Simulation summary

- ordered Hg0.5Zn0.5Se (P3m1, no. 156), neutral native Hg interstitial (Hg_{i}), 48-atom supercell, elemental reference states: r2SCAN+D3(BJ) (remark: doubtful: it includes the strain energy of another functional's geometry) defect formation enthalpy ΔH_f 1.15 eV
- SrAgGa2Sn (Imm2, no. 44): r²SCAN colour parameter L* 82, CIE 1976 a* coordinate -3, CIELAB b* 3, C*_ab 4
- NaSiS2 (P2/m, no. 10), bands: hse06, direction: fastest, kelvin: 300, field: 100, length: 50: ensemble Monte Carlo (on r2SCAN's valleys corrected by HSE06) (remark: with couplings borrowed from higher states, still rising where the simulation ends) maximum of the electron velocity–field curve 2.07 10⁷ cm/s
- Ca3MgPBiI2 (Pm, no. 6): r²SCAN heat of formation -1.37 eV/atom
- 4H-SiC (P63mc), Al on Si's site next to a vacancy of C: HSE06 complex binding energy (energy released on pairing) for E_F at the VBM 1.47 eV, complex binding energy (energy released on pairing) for E_F at midgap 1.63 eV, complex binding energy (energy released on pairing) for E_F at the CBM -0.10 eV, complex binding energy (energy released on pairing) for neutral defects 2.89 eV
- CaVO3 (C2/c, no. 15): r2SCAN+U (remark: has imaginary modes; may be too low, without LO-TO splitting) upper limit of the phonon spectrum 789 1/cm
- Sc4AlN3 (Cmcm, no. 63), neutral Al vacancy defect (Vac_{Al}): r²SCAN ΔM_tot per vacancy 0.20 μB
- Sc4NiTe (Pnma, no. 62): r²SCAN computed band gap E_g 0.00 eV
- HgSnBi2 (I-42d): r²SCAN heat of formation 0.12 eV/atom
- LaY3Se4 (P63/mmc, no. 194): r2SCAN+rVV10 (remark: metallic, and in good metals electrons carry most of the heat) electronic thermal conductivity at 300 K from the Wiedemann–Franz law (r2SCAN) 11 W m⁻¹ K⁻¹, bulk-to-shear modulus ratio 2.16, longitudinal acoustic velocity 4.68 km s⁻¹, shear wave velocity 2.51 km s⁻¹, mean sound velocity v_m 2.80 km s⁻¹, Debye temperature (Θ_D) 286 K, minimum lattice contribution to the thermal conductivity 0.63 W m⁻¹ K⁻¹
- Si (Ia-3), Ru substituting for Si, 1 in 64: PBEsol computed occupied-unoccupied gap 0.000 eV
- TaAsO4 (C2/m, no. 12): HSE06 computed minimum direct band gap 4.76 eV, computed energy gap including spin-orbit interaction 4.68 eV, computed smallest direct gap including spin–orbit coupling (SOC) 4.72 eV
- Ce3GaS6 (Cmc21, no. 36): r²SCAN number of 5d electrons per cerium atom in filled states 1.7, number of 4f electrons per cerium atom in filled states 1.2, centroid of the occupied Ce 4f PDOS (E_VBM = 0) -0.38 eV, number of 4s electrons per gallium atom in filled states 0.9, centroid of the occupied Ga 4s PDOS (E_VBM = 0) -8.83 eV, number of 4p electrons per gallium atom in filled states 1.6
- Fe5Ni2Pt (I4/mmm, no. 139): r²SCAN optical absorption per unit volume of a small spherical particle in water between 400 and 700 nm 14 μm²/μm³, optical absorption per unit volume of a small spherical particle in water between 700 and 1350 nm 5.0 μm²/μm³
- ZrMoO4 (Cmmm, no. 65): PBEsol+DMFT at 600 K, paramagnetic maximum instantaneous local moment along a single axis (DMFT) 2.16 μB, largest persistent on-site moment along one axis in the paramagnetic DMFT solution 1.79 μB, DMFT gap in the paramagnetic phase 0.0 eV
- Y2TiMoO8 (I-4, no. 82), electrons as charge carriers: HSE06+SOC Seebeck coefficient at 900 K and a carrier concentration of 1e+18 cm⁻³ -791 uV/K, Seebeck coefficient at 900 K and a carrier concentration of 1e+19 cm⁻³ -592 uV/K, Seebeck coefficient at 900 K and a carrier concentration of 1e+20 cm⁻³ -394 uV/K, Seebeck coefficient at 900 K and a carrier concentration of 1e+21 cm⁻³ -196 uV/K